perovskite CaZrS3 (Pnma), interstitial S; r2SCAN with HSE06 band edges; number of unpaired electrons in the +6 charge state: 0.00; number of unpaired electrons in the +4 charge state: 0.00; number of unpaired electrons in the +3 charge state: 1; number of unpaired electrons in the +2 charge state: 0.00; number of unpaired electrons in the 0 charge state: 0.00; number of unpaired electrons in the -2 charge state: 0.00
GaPtPd (Pnma, no. 62); r²SCAN; real part of the relative permittivity at 633 nm: -8.4; imaginary relative permittivity (2nk) at 633 nm: 22
Sc₄Ca₃O₈ (P4₃32, no. 212); r²SCAN; shear modulus G: 90 GPa; Young's modulus E: 222 GPa
Y₄N₃ (Pm3̄m, no. 221); r²SCAN; calculated band gap E_g: 0.00 eV
SmFeGe2O7 (P21/c); r2SCAN+U (remark: 4f levels left out); E_above_hull: 3 meV per atom; calculated density: 5.64 g/cc; non-4f contribution to the total magnetic moment: 0.00 μB per formula unit
PdPt2Ga6 (P-3m1); r²SCAN; D(E_F) with spin-orbit interaction: 0.35 per eV per atom
film of trigonal GeO₂(101̄0) on Mg₂PN₃(100); r2SCAN+rVV10 with HSE06 band edges; valence band offset ΔE_v (positive if lower in Mg₂PN₃): -0.80 eV; conduction band offset ΔE_c (positive if lower in Mg₂PN₃): -0.52 eV
InGa4PAs4 (R3m); PET-OMat-S (machine-learned potential); lowest ω_opt(Γ) (< 0 if imaginary): 37.74 cm⁻¹
TiB₂–InAs(110) interface; r²SCAN; energy per unit interface area: 2.06 J m⁻²
Mo₂Ba₃O₆N₂ (R3̄m, no. 166); r²SCAN; electric field gradient V_zz at Mo: -2.58 ×10²¹ V/m²; EFG asymmetry parameter η at the Mo site: 0.00; modulus of the molybdenum nuclear quadrupole coupling e²Qq/h: 1.37 MHz; highest-frequency Mo NQR line: 0.412 MHz; electric field gradient V_zz at O: -4.21 ×10²¹ V/m²; EFG asymmetry parameter η at the O site: 0.00
NdS₂ (neodymium disulfide) (P2₁/c, no. 14), absolute temperature 600 K; r²SCAN; intragranular κ_lat along the a axis (grain size 100 nm): 1.2 W m⁻¹ K⁻¹; lattice thermal conductivity κ_L of an individual 100 nm crystallite along the b axis: 1.4 W m⁻¹ K⁻¹; c-axis lattice thermal conductivity of a single 100 nm grain: 1.3 W m⁻¹ K⁻¹
PdIr₃La₂As₄ (P4̄m2, no. 115); r²SCAN; formation energy from the elements: -0.93 eV atom⁻¹
Li(H₂SeO₃)(HSeO₃) (lithium trihydrogen selenite) (Pc, no. 7); LAK; calculated band gap E_g: 4.79 eV [observed: optical gap 4.9 eV (single crystal, 298 K, approximate value, optical absorption edge)]
Ba3SrTa2O9 (P63/m); HSE06; calculated minimum direct band gap: 5.75 eV; calculated fundamental gap including spin–orbit effects: 5.67 eV; calculated E_g^dir (with SOC): 5.71 eV
AlAu₅Mg₄ (P4/mmm, no. 123); r²SCAN; C11: 121 GPa; C12: 88.8 GPa; C13: 89.3 GPa; C33: 118 GPa; C44: 55.7 GPa; C66: 52.9 GPa
SnAl₂ZnSb₄ (I4̄2m, no. 121), temperature: 600, bands: hse06, carriers: holes, doping: 19; AMSET without the carriers' screening of phonons (r2SCAN's bands fitted to HSE06's, with spin-orbit coupling); hole mobility at 600 K (AMSET): 239 cm²/Vs; AMSET hole mobility along the second-best axis at 600 K: 242 cm²/Vs; polar optical phonon (POP) fraction of intrinsic hole scattering at 600 K: 80 %; polar optical phonon scattering rate of holes in the pure crystal at 600 K: 15.7 per ps; AMSET carrier mobility at a p-type doping level of 10¹⁹ cm⁻³ and T = 600 K: 144 cm²/Vs; AMSET electrical conductivity at 600 K for a hole concentration of 10¹⁹ cm⁻³: 230 S/cm
PuSbI₆ (C2, no. 5); r2SCAN+rVV10; crystal binding energy relative to isolated atoms: 2.78 eV atom⁻¹; calculated density: 5.43 g/cc; formation energy per atom including spin-orbit coupling: -0.854 eV atom⁻¹
Zn₃CaSr₂ (P4/mmm, no. 123); r²SCAN; free-carrier plasma frequency: 4.93 eV; √⟨v_F²⟩: 6.06 ×10⁵ m/s; figure of merit ρ_0λ: 14.1 ×10⁻¹⁶ Ω m²; min. plasma freq.: 4.46 eV; Drude plasma energy (maximum over directions): 5.15 eV; best-axis ρλ: 12.7 ×10⁻¹⁶ Ω m²
Ba(OH)Br·2H₂O (P4/nmm, no. 129), electron carriers; r2SCAN + spin-orbit coupling; maximum S²σ/τ at 300 K: 4.9 ×10¹⁰ W/(m K² s); maximum S²σ/τ at 600 K: 11 ×10¹⁰ W/(m K² s); maximum S²σ/τ at 900 K: 20 ×10¹⁰ W/(m K² s)
Ba2MgPuO6 (Fm-3m); r2SCAN shifted to the HSE06 gap; α at 589 nm (direct transitions only): 0.00 per μm; photovoltaic efficiency limit of a 0.5 μm film from direct optical transitions: 4.3 %
Cu₂BiF₆ (P1̄, no. 2); r2SCAN+U; formation energy from the elements: -2.03 eV atom⁻¹
AuPdHf₄ (P4/mmm, no. 123); r²SCAN; optical reflectivity R at 450 nm: 51 %; optical reflectivity R at 550 nm: 54 %; optical reflectivity R at 633 nm: 56 %; optical reflectivity R at 650 nm: 55 %
ScSbS₃ (P2₁/m, no. 11); r2SCAN+rVV10; calculated density: 3.42 g/cc; ΔE vs. competing phases: 53 meV per atom; crystal binding energy relative to isolated atoms: 4.46 eV atom⁻¹
Y₂LaS₄ (Cmcm, no. 63); r²SCAN; N(E_F): 0.24 per eV per atom